hexagonal MgCuO2 (space group P-6m2) by PBE → unit cell volume 44.88 Å³, number of atoms in the cell 4
SnTe (space group F-43m) by LDA → unit cell volume 341.1 Å³, number of atoms in the cell 8
trigonal Ta3Nb3C2As4 (space group P-3m1) by PBEsol → unit cell volume (12 atoms) 181.1 Å³
orthorhombic HfMnCo (space group Imma) by r2SCAN → unit cell volume 176.5 Å³, number of formula units Z 4
HfZrO4 (space group P21/c) by MACE-MPA-0+D3(BJ) (machine-learned potential) → unit cell volume (12 atoms) 154.3 Å³
GeBi2S2Te2 (space group Imm2) by r2SCAN → unit cell volume 427.7 Å³, number of atoms in the cell 14
cubic CsHgMoS4 (space group F-43m) by PET-OMat-S (machine-learned potential) → unit cell volume (Z = 4) 1453 Å³, volume per atom 51.88 Å³
In2Ga4P3As3 (space group Cm) by PBEsol → unit cell volume (24 atoms) 552.9 Å³, volume per atom 23.04 Å³
alpha-alane (AlH3) by vdW-DF-C09 → unit cell volume (hexagonal axes) 197.9 Å³, number of formula units Z 6
hexagonal YGaSn (space group P-62m) by PBE → unit cell volume 213.6 Å³, number of atoms in the cell 9
tetragonal ZrGe2O6 (space group P42/mnm) by r2SCAN → unit cell volume 188.8 Å³, number of atoms in the cell 18
rhombohedral Cs3Cr2I9 (space group R-3c) by r2SCAN+U+rVV10 → unit cell volume (hexagonal axes) 3370 Å³, number of formula units Z 6, volume per atom 40.12 Å³
monoclinic AgSbTeSe (space group Cm) by r2SCAN+rVV10 → unit cell volume (8 atoms) 218.3 Å³
orthorhombic SrCeO3 (space group Pnma) by r2SCAN → unit cell volume (20 atoms) 318.8 Å³
monoclinic CH2ClF (space group P21) by rev-vdW-DF2 → unit cell volume (Z = 2) 133.7 Å³
hexagonal Fr2NaBi (space group P63/mmc) by r2SCAN+rVV10 → unit cell volume (8 atoms) 392.2 Å³, volume per atom 49.03 Å³
cubic Pb4C3Ge (space group P-43m) by MACE-MPA-0 (machine-learned potential) → unit cell volume 176.9 Å³, number of atoms in the cell 8
Zr3O3N2 (space group Cmcm) by r2SCANh → unit cell volume 456.0 Å³, number of formula units Z 4
tetragonal Li2UO4 (space group I4/mmm) by MACE-MPA-0 (machine-learned potential) → unit cell volume (14 atoms) 204.1 Å³
cubic RhCu7 (space group Fm-3m) by PBEsol → unit cell volume (32 atoms) 374.8 Å³
fluorite-type PtSn2 (space group Fm-3m) by PBE → unit cell volume 287.5 Å³, number of atoms in the cell 12
rhombohedral W2Co3NiSi6 (space group R3m) by PBEsol → unit cell volume (hexagonal axes, 36 atoms) 480.0 Å³
ZnSe (space group P6222) by PBEsol → unit cell volume 121.1 Å³, number of formula units Z 3
Ga4PAs3 (space group P-4m2) by r2SCAN → unit cell volume 176.7 Å³, number of formula units Z 1, volume per atom 22.09 Å³
wurtzite GaN (space group P63mc) by PBEsol → unit cell volume (4 atoms) 45.44 Å³, volume per atom 11.36 Å³
rhombohedral YSc2AlO6 (space group R3) by r2SCAN+D3(BJ)-ATM → unit cell volume (hexagonal axes) 368.8 Å³, number of atoms in the cell 30
PbS (space group Cmcm) by LDA → unit cell volume (8 atoms) 192.2 Å³
Mg3Ag2Zn (space group Cmmm) by r2SCAN → unit cell volume 213.4 Å³, number of formula units Z 2
orthorhombic Nb3Al5 (space group Fmm2) by AM05 → unit cell volume 527.7 Å³, number of atoms in the cell 32
HfZr2TaSe8 (space group P2/m) by r2SCAN+D3(BJ) → unit cell volume 292.9 Å³, number of formula units Z 1
Sr (space group Fm-3m) by HSEsol → unit cell volume 219.7 Å³, number of atoms in the cell 4
B7P2Bi3Sb2 (space group R3m) by HSE06 → unit cell volume (hexagonal axes, 42 atoms) 713.6 Å³